We ran r²SCAN+SOC on GeTeSe in Immm (remark: The undoped crystal's own electrons and holes change the coefficient by 10 μV/K or more up to 10²¹ per cm³ at 300 K, up to 10²¹ at 600 K and up to 10²¹ at 900 K, and the second set's often at heavier doping and lower temperature too. Those values hang on the overlap, and on giving electrons and holes the same relaxation time. r2SCAN can close a real gap) and found that its thermoelectric power of the undoped crystal at 300 K is 6 uV/K, its thermoelectric power of the undoped crystal at 600 K is 6 uV/K and its thermoelectric power of the undoped crystal at 900 K is 4 uV/K. When TiGeO4 in Cmmm, no. 65 is calculated with r²SCAN+SOC, the thermoelectric power of the undoped crystal at 900 K is -369 uV/K. When PdS2 (palladium disulfide) in C2/m, no. 12 is calculated with r²SCAN+SOC (remark: The undoped crystal's own electrons and holes change the coefficient by 10 μV/K or more up to 10¹⁹ per cm³ at 300 K, up to 10²⁰ at 600 K and up to 10²⁰ at 900 K, and the second set's often at heavier doping and lower temperature too. Those values, of which some even have their sign reversed, hang on the gap, and on giving electrons and holes the same relaxation time. r2SCAN usually makes a gap too narrow. HSE06 gives these bands a gap of 0.84 eV), the Seebeck coeff. (intrinsic, 3rd most conductive direction, 300 K) is 194 uV/K, the Seebeck coeff. (intrinsic, 3rd most conductive direction, 600 K) is 201 uV/K and the Seebeck coeff. (intrinsic, 3rd most conductive direction, 900 K) is 185 uV/K. When GaAlSb2 in I-42d is calculated with HSE06+SOC, the thermoelectric power of the undoped crystal at 600 K is -324 uV/K and the thermoelectric power of the undoped crystal at 900 K is -231 uV/K. When BiInTe3 in P21/m, no. 11 is calculated with HSE06+SOC, the thermoelectric power of the undoped crystal at 300 K is -138 uV/K, the thermoelectric power of the undoped crystal at 600 K is -104 uV/K and the thermoelectric power of the undoped crystal at 900 K is -78 uV/K. When Ca5Ge3 in I4/mcm, no. 140 is calculated with r²SCAN+SOC (remark: The undoped crystal's own electrons and holes change the coefficient by 10 μV/K or more up to 10²¹ per cm³ at 300 K, up to 10²¹ at 600 K and up to 10²¹ at 900 K, and the second set's often at heavier doping and lower temperature too. Those values, of which some even have their sign reversed, hang on the overlap, and on giving electrons and holes the same relaxation time. r2SCAN can close a real gap. HSE06 gives these bands no gap), the thermoelectric power of the undoped crystal at 300 K is -7 uV/K, the thermoelectric power of the undoped crystal at 600 K is -31 uV/K and the thermoelectric power of the undoped crystal at 900 K is -45 uV/K. When Sr2CaAl2As4 in C2/m, no. 12 is calculated with HSE06+SOC, the thermoelectric power of the undoped crystal at 600 K is -239 uV/K and the thermoelectric power of the undoped crystal at 900 K is -180 uV/K. We ran HSE06+SOC on Ag2GeSe2S in Cmc21, no. 36 and found that its intrinsic a-axis thermopower at 600 K is -369 uV/K, its intrinsic a-axis thermopower at 900 K is -258 uV/K, its undoped b-axis Seebeck coefficient at 600 K is -734 uV/K, its undoped b-axis Seebeck coefficient at 900 K is -474 uV/K, its intrinsic Seebeck coefficient along the c axis at 600 K is -784 uV/K and its intrinsic Seebeck coefficient along the c axis at 900 K is -520 uV/K.